{"compound": "CaTi2O5 (calcium titanium oxide)", "space_group": "#55", "system": "O(i), in the growth environment that most promotes this defect", "method": "r²SCAN with HSE06 band edges", "remark": "further charges may be stable", "defect formation energy of the +3 charge state for E_F at the valence band edge [eV]": -0.48, "defect formation energy of the +2 charge state for E_F at the valence band edge [eV]": 0.23, "defect formation energy of the +1 charge state for E_F at the valence band edge [eV]": 1.22, "defect formation energy of the 0 charge state for E_F at the valence band edge [eV]": 2.18, "defect formation energy of the -1 charge state for E_F at the valence band edge [eV]": 4.75, "defect formation energy of the -2 charge state for E_F at the valence band edge [eV]": 6.88}
{"compound": "Cs3LiTi7O16 (cesium lithium titanium oxide)", "space_group": "#1", "system": "N(O), Wyckoff 1a (0.45, 0.33, 0.58), at the chemical potential limit that most favors the defect", "method": "r²SCAN with HSE06 band edges", "remark": "further charges may be stable", "defect formation energy of the +3 charge state for E_F at the valence band edge [eV]": -2.35, "defect formation energy of the +2 charge state for E_F at the valence band edge [eV]": -0.86, "defect formation energy of the +1 charge state for E_F at the valence band edge [eV]": 0.79, "defect formation energy of the 0 charge state for E_F at the valence band edge [eV]": 2.46, "defect formation energy of the -1 charge state for E_F at the valence band edge [eV]": 4.06}
{"compound": "Ag2HgSnTe3S", "space_group": "#8", "system": "Fe(Sn), in the growth environment that most promotes this defect", "method": "r²SCAN+rVV10 with HSE06 band edges", "remark": "further charges may be stable", "defect formation energy of the 0 charge state for E_F at the valence band edge [eV]": 1.35, "defect formation energy of the -1 charge state for E_F at the valence band edge [eV]": 1.35, "defect formation energy of the -2 charge state for E_F at the valence band edge [eV]": 2.23}
{"compound": "cubic hafnium vanadate", "space_group": "#205", "system": "N(O), Wyckoff position 4b at (0.5, 0.5, 0.5), most favourable chemical potential limit for the defect", "method": "r²SCAN with HSE06 band edges", "defect formation energy of the +1 charge state for E_F at the valence band edge [eV]": 2.47, "defect formation energy of the 0 charge state for E_F at the valence band edge [eV]": 3.89, "defect formation energy of the -1 charge state for E_F at the valence band edge [eV]": 5.76}
{"compound": "MgZn2O3 (magnesium zinc oxide)", "space_group": "#44", "system": "Li(Zn), in the growth environment that most promotes this defect", "method": "r²SCAN with HSE06 band edges", "remark": "further charges may be stable", "defect formation energy of the +1 charge state for E_F at the valence band edge [eV]": 2.40, "defect formation energy of the 0 charge state for E_F at the valence band edge [eV]": 1.57, "defect formation energy of the -1 charge state for E_F at the valence band edge [eV]": 2.50}
{"compound": "triclinic CaSi2O5", "system": "Li(Ca), Wyckoff position 2i (0.11, 0.53, 0.21), at the chemical potential limit that most favours the defect", "method": "r²SCAN with HSE06 band edges", "remark": "further charges may be stable", "defect formation energy of the +1 charge state for E_F at the valence band edge [eV]": 2.46, "defect formation energy of the 0 charge state for E_F at the valence band edge [eV]": 1.64, "defect formation energy of the -1 charge state for E_F at the valence band edge [eV]": 3.23}
{"compound": "MoSeS (molybdenum sulfoselenide)", "space_group": "#164", "system": "Re(Mo), in the growth environment that most promotes this defect", "method": "r²SCAN+rVV10 with HSE06 band edges", "defect formation energy of the +1 charge state for E_F at the valence band edge [eV]": 0.18, "defect formation energy of the -1 charge state for E_F at the valence band edge [eV]": 2.22}
{"compound": "CdSnF6", "space_group": "R-3", "system": "F vacancy, in the growth that favours it most", "method": "r²SCAN with HSE06 band edges", "defect formation energy of the +1 charge state for E_F at the valence band edge [eV]": -3.23, "defect formation energy of the 0 charge state for E_F at the valence band edge [eV]": 1.71, "defect formation energy of the -1 charge state for E_F at the valence band edge [eV]": 6.41}
{"compound": "GaAl3N4", "space_group": "Pmn21", "system": "Mg on Ga's site, in the growth that favours it most", "method": "r²SCAN with HSE06 band edges", "remark": "further charges may be stable", "defect formation energy of the 0 charge state for E_F at the valence band edge [eV]": 2.04, "defect formation energy of the -1 charge state for E_F at the valence band edge [eV]": 2.96}
{"compound": "K-phase YSiO2N", "space_group": "#15", "system": "V(Si), Wyckoff position 8f (0.22, 0.46, 0.12), at the chemical potential limit most favorable to the defect", "method": "r²SCAN with HSE06 band edges", "remark": "further charges may be stable; By its imaginary polar vibration the perfect crystal would distort at 0 K, and these numbers are for the undistorted form", "defect formation energy of the -4 charge state for E_F at the valence band edge [eV]": 18.17}
{"compound": "Cu2ScInO4 (copper scandium indium oxide)", "space_group": "#164", "system": "F(O), 2d (1/3, 2/3, z) with z = 0.09, growth limit where the defect's ΔH_f is lowest", "method": "r²SCAN with HSE06 band edges", "remark": "further charges may be stable", "defect formation energy of the +1 charge state for E_F at the valence band edge [eV]": 0.32, "defect formation energy of the 0 charge state for E_F at the valence band edge [eV]": 2.36}
{"compound": "CdSiAsP", "space_group": "#9", "system": "V(P), in the growth environment that most promotes this defect", "method": "r²SCAN with HSE06 band edges", "remark": "further charges may be stable", "defect formation energy of the -3 charge state for E_F at the valence band edge [eV]": 6.95}
{"compound": "CuGaTeSe", "space_group": "#9", "system": "N(Se), in the growth environment that most promotes this defect", "method": "r²SCAN+rVV10 with HSE06 band edges", "defect formation energy of the 0 charge state for E_F at the valence band edge [eV]": 2.34, "defect formation energy of the -1 charge state for E_F at the valence band edge [eV]": 2.38}
{"compound": "kyawthuite (bismuth antimonate)", "system": "Cr(Sb), in the growth environment that most promotes this defect", "method": "r²SCAN with HSE06 band edges", "defect formation energy of the +2 charge state for E_F at the valence band edge [eV]": -0.40, "defect formation energy of the +1 charge state for E_F at the valence band edge [eV]": 0.45, "defect formation energy of the 0 charge state for E_F at the valence band edge [eV]": 1.86, "defect formation energy of the -1 charge state for E_F at the valence band edge [eV]": 3.64, "defect formation energy of the -2 charge state for E_F at the valence band edge [eV]": 6.03}
{"compound": "Na2PdO2 (sodium palladium oxide)", "space_group": "#71", "system": "V(Pd), in the growth environment that most promotes this defect", "method": "r²SCAN with HSE06 band edges", "remark": "further charges may be stable", "defect formation energy of the +1 charge state for E_F at the valence band edge [eV]": 2.89, "defect formation energy of the 0 charge state for E_F at the valence band edge [eV]": 2.18, "defect formation energy of the -1 charge state for E_F at the valence band edge [eV]": 3.14, "defect formation energy of the -2 charge state for E_F at the valence band edge [eV]": 5.27}
{"compound": "Hg2(AsO4)F", "space_group": "#15", "system": "F(O), 8f site at (0.09, 0.06, 0.14), in equilibrium with the host's decomposition products", "method": "r²SCAN with HSE06 band edges", "defect formation energy of the +1 charge state for E_F at the valence band edge [eV]": -0.97, "defect formation energy of the 0 charge state for E_F at the valence band edge [eV]": 1.20, "defect formation energy of the -1 charge state for E_F at the valence band edge [eV]": 3.47}
{"compound": "Rb2TbScTe4", "space_group": "P2/m", "system": "Mg on Sc's site, in the growth that favours it most", "method": "r²SCAN+rVV10 with HSE06 band edges", "remark": "further charges may be stable", "defect formation energy of the 0 charge state for E_F at the valence band edge [eV]": 0.95, "defect formation energy of the -1 charge state for E_F at the valence band edge [eV]": 1.01}
{"compound": "CsPrS2 (cesium praseodymium sulfide)", "space_group": "#166", "system": "Cs(i), in the growth environment that most promotes this defect", "method": "r²SCAN+rVV10 with HSE06 band edges", "defect formation energy of the +1 charge state for E_F at the valence band edge [eV]": -0.35, "defect formation energy of the 0 charge state for E_F at the valence band edge [eV]": 2.61}
{"compound": "Zn2SnSiP4", "space_group": "#82", "system": "O(P), in the growth environment that most promotes this defect", "method": "r²SCAN with HSE06 band edges", "remark": "further charges may be stable", "defect formation energy of the +1 charge state for E_F at the valence band edge [eV]": 1.33, "defect formation energy of the 0 charge state for E_F at the valence band edge [eV]": 2.43, "defect formation energy of the -1 charge state for E_F at the valence band edge [eV]": 3.52}
{"compound": "wurtz-stannite Ag2ZnSiS4", "system": "F(S), Wyckoff 2a (0, 0.39, 0.85), at the chemical potential limit that most favors the defect", "method": "r²SCAN with HSE06 band edges", "defect formation energy of the +1 charge state for E_F at the valence band edge [eV]": 0.00, "defect formation energy of the -1 charge state for E_F at the valence band edge [eV]": 3.76}
{"compound": "Ge3N4 (germanium(IV) nitride)", "space_group": "#159", "system": "N(i), host decomposition products as atomic reservoirs", "method": "r²SCAN with HSE06 band edges", "remark": "further charges may be stable", "defect formation energy of the -3 charge state for E_F at the valence band edge [eV]": 13.54}
{"compound": "K2Ag4S3 (potassium silver sulfide)", "space_group": "#12", "system": "Cd(Ag), Wyckoff position 4i (0.09, 0, 0.01), at the chemical potential limit that most favours the defect", "method": "r²SCAN with HSE06 band edges", "defect formation energy of the +1 charge state for E_F at the valence band edge [eV]": 0.14, "defect formation energy of the 0 charge state for E_F at the valence band edge [eV]": 0.99}
{"compound": "K2SrP4O12", "space_group": "I-4", "system": "K on Sr's site, in the growth that favours it most", "method": "r²SCAN with HSE06 band edges", "remark": "further charges may be stable", "defect formation energy of the 0 charge state for E_F at the valence band edge [eV]": 1.07, "defect formation energy of the -1 charge state for E_F at the valence band edge [eV]": 3.10}
{"compound": "Cd4TeSe3", "space_group": "P-43m", "system": "In on Cd's site, in the growth that favours it most", "method": "r²SCAN+rVV10 with HSE06 band edges", "remark": "further charges may be stable", "defect formation energy of the +1 charge state for E_F at the valence band edge [eV]": -1.08, "defect formation energy of the 0 charge state for E_F at the valence band edge [eV]": 0.31}